Formula; Symmetry; Theory; Result
CaLa5S8; No. 82; HSE06; "cell volume 657.6 Å³; number of formula units Z 2"
AgPb2InS4; P2/m; r2SCAN; cell volume (8 atoms) 184.3 Å³
AgGa; No. 65; CHGNet 0.3.0 (machine-learned potential); "cell volume 72.49 Å³; number of atoms in the cell 4; volume per atom 18.12 Å³"
Al6Ga2P7N; No. 8; PBE; "cell volume 618.0 Å³; number of atoms in the cell 32"